Simulation summary

When trigonal Ti3Os2Ir [P-3m1] is calculated with r²SCAN, the volume of the conventional unit cell is 87.84 Å³ and the number of atoms in the cell is 6.